First-principles data

At the PBEsol level, In5 Ni1 [P4/mmm] shows an average volume per atom of 22.0 Å3/atom.
According to r2SCAN+U+rVV10, Ba2 Cl8 K1 Mn1 [P-1] has an E_VBM − E_VBM(opposite spin) of 0.12 eV and an opposite-spin conduction band edge above the CBM of 2.42 eV.